Calculated properties

| Compound | Symmetry | System | Theory | Remark | Result |
|---|---|---|---|---|---|
| amorphous Zr0.3333O0.6667 | - | germanium-for-zirconium substitution (Ge_Zr) | HSE06 hybrid DFT | this method missed its lab check; a learned potential made the glass; only 3 of 6 sites gave a value | standard deviation over sites of the vertical charge transition level above the VBM, charge +1 to 0 0.02 eV |
| Ba2YSnO6 | Fm-3m | - | r2SCAN meta-GGA | - | ħω_p (intraband, unscreened) 1.66 eV; lowest volume plasmon energy Ep 1.09 eV; spectral width of the transmission window above the plasmon 5.11 eV; solar absorptance at zero transmittance 83 %; luminous transmittance T_lum for a 10 nm thin film 98 %; mean ε2 over 800–2500 nm (interband only, no Drude term) 0.58 |
| Rb2FeRuO6 | R3m | - | LDA+U | - | DOS within ~0.4 eV of EF 0.408 states/eV per atom; spin polarization P close to the Fermi level 41.34 %; largest on-site spin moment 3.562 Bohr magnetons |
| Sn2GeSi5 | Cmm2 | - | HSE03 | - | calculated minimum direct energy gap 0.576 eV |
| BaGe2As2 | P42mc | arsenic-site vacancy (V_As), in the growth limit that most favours this defect | r²SCAN+rVV10 with HSE06 band edges | - | defect formation energy E^f for a mid-gap Fermi level 1.32 eV |
| PtSeTe | P3m1 | - | rVV10 | - | lowest ω_opt(Γ) (< 0 if imaginary) 115.3 1/cm |
| chlorspodiosite (Ca2(PO4)Cl) | - | absolute temperature 600 K | r2SCAN meta-GGA | - | κph 1.7 W/(m K); κ_lat without phonon-isotope scattering 1.7 W/(m K); phonon thermal conductivity κph in grains of size 100 nm 1.6 W/(m K); lattice thermal diffusivity 0.66 mm²/s; volumetric heat capacity at constant volume 2.56 MJ/(m³ K); heat-capacity-weighted anharmonic linewidth-to-frequency ratio in percent 4.6 |
| K3Ag2Cl6 | I4/mmm | - | r²SCAN+rVV10 | - | formation energy -1.54 eV atom⁻¹ |
| Sr2IrSn2 | C2/m | - | r2SCAN meta-GGA | - | C44 28.8 GPa; C55 27.0 GPa; C66 20.8 GPa; C15 0.6 GPa; C25 5.6 GPa; C35 -2.3 GPa |
| Na(NH3)I | P21/m | - | r²SCAN+rVV10 | - | electron effective mass m* 0.35 m_0 |
| LaNiRhGaAs | P4/nmm | - | r2SCAN meta-GGA | - | worst-axis ρ0λ 15.5 ×10⁻¹⁶ Ω m² |
| Mg2Ni7Al12 | P-6 | - | r2SCAN meta-GGA | - | absorption cross section per particle volume (C_abs/V) for a small sphere immersed in water, 400 to 700 nm 13 μm²/μm³; absorption cross section per particle volume (C_abs/V) for a small sphere immersed in water, 700 to 1350 nm 4.5 μm²/μm³ |